According to r²SCAN+rVV10, Ba2 Bi1 Cl1 (R3̄m, #166) has a frequency of the softest optical mode at the Brillouin-zone center of 74 cm-1 and a maximum zone-center phonon frequency with LO-TO splitting of 142 cm-1.

At the r²SCAN+rVV10 level, KPb2Br5 (I4/mcm) shows a frequency of the softest optical mode at the Brillouin-zone center of 33 cm-1, a maximum zone-center phonon frequency with LO-TO splitting of 155 cm-1 and an average frequency of the IR-active modes of 45 cm-1.

According to r²SCAN+rVV10, Au3 Nb1 Se4 (P4̄3m, #215) has a frequency of the softest optical mode at the Brillouin-zone center of 27 cm-1 and a maximum zone-center phonon frequency with LO-TO splitting of 266 cm-1.

At the r²SCAN+rVV10 level, F6 Li2 Sn1 (P3̄1m, #162) shows a frequency of the softest optical mode at the Brillouin-zone center of 177 cm-1 and a maximum zone-center phonon frequency with LO-TO splitting of 639 cm-1.

According to r²SCAN+rVV10, Br1 I1 Li2 (Pna2₁, #33) has a frequency of the softest optical mode at the Brillouin-zone center of 34 cm-1 and a maximum zone-center phonon frequency with LO-TO splitting of 365 cm-1.

At the r²SCAN+rVV10 level, Tl3AgTe2 (P21/c) shows a frequency of the softest optical mode at the Brillouin-zone center of 21 cm-1 and a maximum zone-center phonon frequency with LO-TO splitting of 128 cm-1.

According to r²SCAN+rVV10, α-LiBO₂ has a frequency of the softest optical mode at the Brillouin-zone center of 116 cm-1 and a maximum zone-center phonon frequency with LO-TO splitting of 1609 cm-1.

According to r²SCAN+rVV10, tetragonal CsPb₂Cl₅ has a frequency of the softest optical mode at the Brillouin-zone center of 32 cm-1 and a maximum zone-center phonon frequency with LO-TO splitting of 221 cm-1.